Compound; Symmetry; System; Functional; Remark; Result
Cu3NbSe2S2; Cmm2, #35; W_Nb; DD-RSH-CAM; further charges may be stable; "transition level above valence band (+1/0) 1.69 eV; transition level below conduction band (+1/0) 1.09 eV; transition level above valence band (0/-1) 2.60 eV; transition level below conduction band (0/-1) 0.18 eV"
Pd6As; P4/mmm; -; DFT (r2SCAN); -; "reflectance (450 nm) 54 %; reflectance (550 nm) 56 %; reflectance (633 nm) 60 %; reflectance (650 nm) 60 %"
Nb7S12F; P31m, #157; -; r2SCAN+rVV10; -; net magnetic moment 0.0 μB/atom
Cs4Au3Cl; I4/mmm, #139; -; DFT (r2SCAN); -; net magnetic moment 0.0 μB/atom